Calculated properties

Crystal & Space group & Theory & Result \\
\hline
Ta6CrRu3 & P21/m & DFT-r2SCAN & formation energy relative to the convex hull 27 meV/atom; cohesive energy E$_c$ 7.31 eV per atom; DOS(E$_F$) 0.32 per eV per atom; band value of the electronic specific heat coefficient 7.5 mJ/(mol K²); ρ 15.08 g/cc; ΔE$_f$ with SOC -0.309 eV per atom \\
Ni7AlP2 & I4/mmm & DFT-r2SCAN & formation energy relative to the convex hull 9 meV/atom; cohesive energy E$_c$ 4.82 eV per atom; DOS(E$_F$) 0.47 per eV per atom; band value of the electronic specific heat coefficient 11.1 mJ/(mol K²); ρ 7.30 g/cc \\
PtZr$_6$Cl$_{15}$ & Im-3m, cubic & r2SCAN+rVV10 & formation energy relative to the convex hull 6 meV/atom; cohesive energy E$_c$ 4.83 eV per atom; DOS(E$_F$) 0.45 per eV per atom; band value of the electronic specific heat coefficient 23.5 mJ/(mol K²); ρ 3.85 g/cc; ΔE$_f$ with SOC -2.030 eV per atom \\
Sn$_2$IrSr & P2$_1$/m & DFT-r2SCAN & formation energy relative to the convex hull 0.0 meV/atom; cohesive energy E$_c$ 4.46 eV per atom; DOS(E$_F$) 0.49 per eV per atom; band value of the electronic specific heat coefficient 4.60 mJ/(mol K²); ρ 8.29 g/cc; ΔE$_f$ with SOC -0.591 eV per atom \\
YMg2S3 & P-3m1 & DFT-r2SCAN & formation energy relative to the convex hull 74 meV/atom; cohesive energy E$_c$ 4.54 eV per atom; DOS(E$_F$) 0.21 per eV per atom; band value of the electronic specific heat coefficient 2.94 mJ/(mol K²); ρ 3.43 g/cc \\
In$_5$AuSr$_2$ & Cmcm & DFT-r2SCAN & formation energy relative to the convex hull 57 meV/atom; cohesive energy E$_c$ 2.90 eV per atom; DOS(E$_F$) 0.37 per eV per atom; band value of the electronic specific heat coefficient 6.96 mJ/(mol K²); ρ 6.98 g/cc; ΔE$_f$ with SOC -0.535 eV per atom \\
Co$_3$Mn & I4/mmm & DFT-r2SCAN & formation energy relative to the convex hull 146 meV/atom; cohesive energy E$_c$ 4.32 eV per atom; DOS(E$_F$) 0.62 per eV per atom; band value of the electronic specific heat coefficient 5.88 mJ/(mol K²); ρ 8.21 g/cc \\
Ni9CuAl2 & P4/mmm & DFT-r2SCAN & formation energy relative to the convex hull 26 meV/atom; cohesive energy E$_c$ 4.67 eV per atom; DOS(E$_F$) 0.67 per eV per atom; band value of the electronic specific heat coefficient 19.0 mJ/(mol K²); ρ 8.21 g/cc \\
Ti4InAl & C2/m & DFT-r2SCAN & formation energy relative to the convex hull 39 meV/atom; cohesive energy E$_c$ 4.37 eV per atom; DOS(E$_F$) 0.44 per eV per atom; band value of the electronic specific heat coefficient 6.24 mJ/(mol K²); ρ 5.25 g/cc \\
Ca3Zn4Sn2 & C2/m & DFT-r2SCAN & formation energy relative to the convex hull 27 meV/atom; cohesive energy E$_c$ 2.56 eV per atom; DOS(E$_F$) 0.30 per eV per atom; band value of the electronic specific heat coefficient 6.39 mJ/(mol K²); ρ 4.93 g/cc; ΔE$_f$ with SOC -0.484 eV per atom \\
LiBa2Ag4Al5 & Amm2 & DFT-r2SCAN & formation energy relative to the convex hull 3 meV/atom; cohesive energy E$_c$ 3.22 eV per atom; DOS(E$_F$) 0.39 per eV per atom; band value of the electronic specific heat coefficient 11.0 mJ/(mol K²); ρ 5.30 g/cc \\
SnPtRuSc & I$\bar{4}$m2 & DFT-r2SCAN & formation energy relative to the convex hull 75 meV/atom; cohesive energy E$_c$ 5.57 eV per atom; DOS(E$_F$) 0.25 per eV per atom; band value of the electronic specific heat coefficient 2.32 mJ/(mol K²); ρ 11.39 g/cc; ΔE$_f$ with SOC -0.739 eV per atom \\